* InP in F-43m, Ga migration by the interstitial mechanism, zinc-blende, charge +1: r2SCAN migration barrier (in all three dimensions) 1.09 eV
* Ir1 Mg1 Pt1 Ti1 in I4̄m2, no. 119: r2SCAN reflectance (450 nm) 51 %, reflectance (550 nm) 53 %, reflectance (633 nm) 53 %, reflectance (650 nm) 54 %
* C₅H₃Ag₂N₂O₅V in P1̄, no. 2: r2SCAN+rVV10 energy above hull 246 meV/atom, cohesive energy 5.15 eV/atom, density 3.71 g/cm³
* Ti3SiC2 in P63/mmc, (0001) surface, ending in Ti over C and, on the other side, ending in Si over Ti: r2SCAN mean surface energy 2.77 J/m², mean tensile surface stress averaged over directions -0.2 N/m
* B2 Mo1 O6 in Ibam, no. 72: r2SCAN mean electron mass 6.40 m_e
* NaPt3O4 in Pm-3n: r2SCAN reflectance (450 nm) 25 %, reflectance (550 nm) 39 %, reflectance (633 nm) 28 %, reflectance (650 nm) 27 %
* Mg2 Pd2 Sr1 in I4/mmm, no. 139: r2SCAN quadrupole coupling size (Mg) 2.05 MHz, highest NQR line (Mg) 0.616 MHz, field gradient Vzz (Pd) -6.14 ×10²¹ V/m², field gradient's asymmetry (Pd) 0.00, quadrupole coupling size (Pd) 98.0 MHz, highest NQR line (Pd) 29.4 MHz
* AlGaN (Al content 31.25%)–AlGaN (Al content 12.5%) heterointerface, strained to ZnO (0001): HSE06 + SOC (remark: this method failed a lab check: barrier for holes) hole barrier from the first layer into the second -0.101 eV
* Rh2O3(II)-type gallium sesquioxide, Mg-on-Ga substitution (Mg_Ga), defect formation energy minimized over growth conditions: r2SCAN with HSE06 band edges (remark: further charges may be stable) formation energy with Fermi level at valence band top (charge 0) 2.42 eV, formation energy with Fermi level at valence band top (charge -1) 3.59 eV
* Ca1 P2 in P2₁/m, no. 11: r2SCAN lowest optical phonon at the zone centre (negative if imaginary) 96.84 cm⁻¹
* Co3 Ir1 Sc2 in R3̄m, no. 166: r2SCAN mean Bader charge (Sc) 1.54 e, mean Bader charge (Co) -0.44 e, mean Bader charge (Ir) -1.77 e
* (1 1 0) Co1 Fe2 Mn1 surface in Pmm2, no. 25, 5.7 Å slab: MEAM (force field) surface energy 2.1 J/m2
* Ge2 La1 Y1 Zn2 in P6₃/mmc, no. 194: r2SCAN mean Bader charge (La) 1.42 e, mean Bader charge (Y) 1.70 e, mean Bader charge (Zn) -0.30 e, mean Bader charge (Ge) -1.26 e
* Cs2PtC2 in P-3m1, electrons: r2SCAN + SOC (remark: The undoped crystal's own electrons and holes change the coefficient by 10 μV/K or more up to 10¹⁸ per cm³ at 900 K, and the second set's often at heavier doping and lower temperature too. Those values hang on the gap, and on giving electrons and holes the same relaxation time. r2SCAN usually makes a gap too narrow. HSE06 gives these bands a gap of 1.53 eV) Seebeck coefficient at 300 K (doping 1e+18 per cm³) -417 μV/K, Seebeck coefficient at 300 K (doping 1e+19 per cm³) -226 μV/K, Seebeck coefficient at 300 K (doping 1e+20 per cm³) -87 μV/K, Seebeck coefficient at 300 K (doping 1e+21 per cm³) -53 μV/K
* Co1 Na2 Ni1 O4 in C2/m, no. 12, shear strain of +5.4% between the [100] and [010] directions: PBEsol mean distance to the nearest neighbour 1.989 Å, shortest distance from Co to its first shell of neighbours 1.907 Å, longest distance from Co to its first shell of neighbours 1.919 Å
* Au6 Ba12 Pt1 in R3̄, no. 148: r2SCAN mean Bader charge (Ba) 1.05 e, mean Bader charge (Pt) -1.92 e, mean Bader charge (Au) -1.78 e